Q: What does r²SCAN give for FeMn<sub>3</sub>N (space group No. 65)?
A: The plasma energy ħω_p is 1.90 eV, the root mean square (RMS) electron velocity on the Fermi surface is 1.82 ×10⁵ m/s, the ρλ is 26.7 ×10⁻¹⁶ Ω m², the ω<sub>p</sub>,min is 1.69 eV, the maximum plasma frequency is 2.14 eV and the ρ<sub>0λ</sub> along the best axis is 22.2 ×10⁻¹⁶ Ω m².

Task: estimate the r²SCAN result for ZrFe2Al5 (space group Cmme).
Answer: plasma energy ħω_p 1.98 eV, root mean square (RMS) electron velocity on the Fermi surface 2.08 ×10⁵ m/s, ρλ 29.3 ×10⁻¹⁶ Ω m², ω<sub>p</sub>,min 1.51 eV, maximum plasma frequency 2.38 eV and ρ<sub>0λ</sub> along the best axis 23.2 ×10⁻¹⁶ Ω m²